DFT results

- monoclinic TaPt₂Se₅Te (space group No. 8): HSE06+D3(BJ) theoretical band gap 0.00 eV
- tetragonal ScIn₃F₆ (space group No. 87): DFT-HSE06 theoretical band gap 2.69 eV
- monoclinic RuAsTe (space group No. 14): DFT-HSE06 theoretical band gap 1.66 eV
- trigonal Cs₄BaP₆O₁₈ (space group No. 159): DFT-HSE06 theoretical band gap 6.99 eV
- cubic CoN (space group No. 216), -4.5% [110] uniaxial strain, lateral dimensions fixed: TM theoretical band gap 0.00 eV
- trigonal K₃ErOs₂O₉ (space group No. 164): DFT-HSE06 (remark: 4f levels left out) theoretical band gap 0.00 eV
- orthorhombic NdCoAl₄ (space group No. 51): DFT-r2SCAN (remark: 4f levels left out) theoretical band gap 0.00 eV
- tetragonal KTaF₆ (space group No. 132): HISS+SOC theoretical band gap 9.60 eV